Computed values

r²SCAN+U+rVV10 run on CoTl3Na3Br8 [R-3m] finished: Tl 6s orbital occupancy per atom = 1.9, mean energy of the filled thallium 6s states measured from the valence band edge = -3.71 eV, Tl 6p orbital occupancy per atom = 0.8, Co 3d orbital occupancy per atom = 7.2, mean energy of the filled cobalt 3d states measured from the valence band edge = -3.82 eV, Br 4p orbital occupancy per atom = 5.5
r2SCAN run on TiCuLi4Si2O9 [P4mm] finished: formation energy = -2.57 eV/atom
r2SCAN run on BaZnIn2Sn [Imm2] finished: Im ε_inter at ħω = 0.5 eV = 83, Im ε_inter at ħω = 0.75 eV = 41, Im ε_inter at ħω = 1 eV = 28, Im ε_inter at ħω = 1.25 eV = 25, Im ε_inter at ħω = 1.5 eV = 28, Im ε_inter at ħω = 2 eV = 23
r2SCAN run on AuAgHfMg [F-43m] finished: ratio of absorption cross-section to particle volume for a small sphere suspended in water at wavelengths of 400 to 700 nm = 24 μm²/μm³, ratio of absorption cross-section to particle volume for a small sphere suspended in water at wavelengths of 700 to 1350 nm = 6.0 μm²/μm³
MS0 run on Mn4PtCo3 [Im-3m] finished: volume per atom = 12.3 Å^3/atom
r2SCAN run on Bi8La10O27 [P1] finished: bulk modulus B0 = 62 GPa
r2SCAN run on Ir2Fe3 [I4/mmm] finished: ρ = 13.85 g/cm^3, formation energy with respect to competing phases = 39 meV per atom, cohesion energy = 5.80 eV/atom
HSE06 run on BaYAgTe3 [Cmcm] finished: calculated Eg^dir = 1.69 eV, calculated band gap with SOC = 1.13 eV, ρ = 6.09 g/cm^3, formation energy with respect to competing phases = -26 meV per atom